1. Y3Fe2CoNi6 in R-3m: r2SCAN principal component of the electric field gradient at the iron site -5.62 ×10²¹ V/m², asymmetry parameter of the electric field gradient at Fe 0.00, principal component of the electric field gradient at the cobalt site -0.90 ×10²¹ V/m², asymmetry parameter of the electric field gradient at Co 0.00, size of the Co NMR quadrupolar coupling CQ 9.17 MHz, highest NQR transition frequency for Co 1.97 MHz
2. kappa-Mo4Zr9S: r2SCAN mean Bader atomic volume of zirconium 19.1 Å³, mean Bader atomic volume of molybdenum 22.7 Å³, mean Bader atomic volume of sulfur 22.2 Å³
3. PdSrSb in No. 194: HSE06 electronic density of states near the Fermi level (within about 0.2 eV) 0.445 states/eV per atom
4. ZrW2S5Se in Cm: r2SCAN+rVV10 lowest ω_opt(Γ) (< 0 if imaginary) 58.17 cm-1